Computed values

Ba₂ZrO₂Se₂ in I4/mmm, no. 139, at the lattice parameters of Sr₂ZrO₂Se₂ / r2SCAN / elastic constant C33: 152.3 GPa / elastic constant C44: 28.41 GPa / ν (Hill average): 0.286 / vL (polycrystal): 5.275 km/s / vt (polycrystal): 2.886 km/s / Debye characteristic temperature from elastic data: 349.6 K
MnFeCoSi in F4̄3m, no. 216 / r2SCAN / avg. Bader vol. (Mn): 10.5 Å3 / avg. Bader vol. (Fe): 10.4 Å3 / avg. Bader vol. (Co): 11.3 Å3 / avg. Bader vol. (Si): 12.8 Å3